| Formula | Symmetry | Case | Functional | Remark | Result |
|---|---|---|---|---|---|
| D8m pentatungsten trisilicide | - | - | r2SCAN meta-GGA | - | net magnetization 0.00 μ_B/atom |
| S3 Sn1 Sr1 | #62 | point defect N_S, Wyckoff position 4c at (0.47, 0.25, 0.1) | r2SCAN with HSE06 band edges | - | (+/0) charge transition level above the VBM 0.66 eV; (+/0) charge transition level below the CBM 0.95 eV; (0/-) charge transition level above the VBM 0.70 eV; (0/-) charge transition level below the CBM 0.91 eV |
| Ba3NbF10 | Cmcm | at 300 K | r2SCAN meta-GGA | - | upper cut-off frequency enclosing 50% of the integrated spectral thermal conductivity κ(ω) 44 cm-1; upper cut-off frequency enclosing 90% of the integrated spectral thermal conductivity κ(ω) 321 cm-1 |
| C1 Ge1 Hf1 Nb1 | #164 | - | r2SCAN meta-GGA | - | ρλ product along the least favorable axis 27.6 ×10⁻¹⁶ Ω m² |
| K2LiMn(CO3)(PO4) | P21/m | - | r2SCAN+U | - | energy above hull (E_hull) 72 meV per atom; crystallographic density Dx 2.70 g/cm³ |
| Mg1 N2 Zr1(101) slab | #141 | 12.0 Å thin film | r2SCAN meta-GGA | - | mean nearest-neighbour distance 2.131 angstrom; distance between the top and bottom atomic planes of the slab 10.76 angstrom; minimum nearest-neighbour distance 2.060 angstrom |
| lanthanum yttriate | #73 | - | r2SCAN meta-GGA | - | specific heat cv at 298 K 0.380 J g⁻¹ K⁻¹ |
| bismuth fluoride | #44 | - | r2SCAN+rVV10 | - | electron effective mass m* 1.20 m0 |
| Ta7Mo | R-3m | - | HSE06 hybrid DFT | - | calculated E_gap 0.00 eV |
| Pt2Ga3 on AlGaN2(10-10) | - | - | r2SCAN with HSE06 band edges | this method failed its lab check | n-type Schottky barrier height 2.08 eV; p-type Schottky barrier height 2.10 eV |
| Ba2NiIrIn4 | Amm2 | (100) surface, ending in In over BaNi and, on the other side, ending in In over BaIr | r2SCAN meta-GGA | - | γ_avg 0.82 J m-2; tensile surface stress averaged over both faces and all in-plane directions 0.6 N/m |
| Au1 Ga1 Zn1 | #216 | - | r2SCAN meta-GGA | - | net magnetization 0.00 μ_B/atom |
| Co1 La2 O12 Sr2 Te2 | #148 | - | HSE06 hybrid DFT | doubtful: two programs disagree under PBEsol | cell volume per atom 13.1 Å^3/atom |
| Bi1 O1 P1 Sr4 | #107 | - | r2SCAN and r2SCAN+rVV10 | - | high-frequency dielectric constant ε∞ 7.16; ε0 − ε∞ 13.6; index of refraction (n) 2.68; birefringence magnitude 0.094; below-bandgap Fresnel reflectance 0.208; electronic polarisability 32.6 Å³ per formula unit |
| As2Se3 | C2/m | Ge on As's site, site 4i at 0.3 0 0.86, in the growth that favours it most | r2SCAN+rVV10 with HSE06 band edges | - | E_form at the VBM (q = +1) 0.15 eV; E_form at the VBM (q = 0) 0.57 eV; E_form at the VBM (q = -1) 1.06 eV |
| Fm-3m Co2MnSi(111) on C2/m MnPS3(001) | - | - | r2SCAN+rVV10 | this method failed a lab check: work of separation | ideal work of separation 1.94 J m-2 |
| La1 S3 Sc1 | #62 | - | r2SCAN meta-GGA | - | shear modulus 41.2 GPa; tensile modulus 105 GPa; Poisson ratio 0.28; crystallographic density Dx 4.29 g/cm³; modulus of hydrostatic compression 75.8 GPa; universal anisotropy index A^U 0.67 |
| Ba2InGaN | P21/m | - | r2SCAN+rVV10 | - | mean net atomic charge of Ba from Bader analysis 1.28 e; mean net atomic charge of In from Bader analysis -0.82 e; mean net atomic charge of Ga from Bader analysis -0.04 e; mean net atomic charge of N from Bader analysis -1.70 e |
| Ba1 Eu1 Mg1 Te3 | #63 | - | r2SCAN+rVV10 | - | N(EF) 0.050 per eV per atom |
| Cs4Pt2S2TeSe | Cm | - | r2SCAN meta-GGA | - | lowest zone-center optical phonon frequency (negative if imaginary) 35.07 cm-1 |
| Ag1 Au1 Ba2 In1 | #47 | - | DFT (PBEsol) | - | average DOS within approximately ±0.4 eV of the Fermi level 0.603 states/eV per atom |
| Am2 O6 Th1 | #164 | - | r2SCAN meta-GGA | - | mean net atomic charge of Th from Bader analysis 2.77 e; mean net atomic charge of Am from Bader analysis 2.35 e; mean net atomic charge of O from Bader analysis -1.25 e |
| FeCoB | Ima2 | - | WC | - | average DOS within approximately ±0.4 eV of the Fermi level 0.826 states/eV per atom; spin polarization around the Fermi energy -34.11 %; maximum spin magnetic moment on a single atom 2.055 Bohr magnetons |
| Cs2 H4 Mg1 | #139 | - | r2SCAN meta-GGA | - | u_rms,∥c(Cs, 298 K) 0.139 angstrom; rms displacement of Cs perpendicular to c at 298 K 0.136 angstrom; u_rms,∥c(Mg, 298 K) 0.120 angstrom; rms displacement of Mg perpendicular to c at 298 K 0.130 angstrom; u_rms,∥c(H, 298 K) 0.177 angstrom; rms displacement of H perpendicular to c at 298 K 0.181 angstrom |